Calculated properties

r2SCAN+rVV10 predicts that MoMnSb<sub>2</sub> in Cm has a formation energy of -0.06 eV atom⁻¹.